Calculated properties

La₄Cu₂In₅ (No. 10) was studied in r2SCAN meta-GGA, where its C_abs/V of a small sphere in water (400–700 nm) equals 20 μm²/μm³ and its C_abs/V of a small sphere in water (700–1350 nm) equals 5.5 μm²/μm³. Mg₅PdAu₂Sn₂ (No. 127) was studied in r2SCAN meta-GGA, where its C_abs/V of a small sphere in water (400–700 nm) equals 12 μm²/μm³ and its C_abs/V of a small sphere in water (700–1350 nm) equals 1.7 μm²/μm³.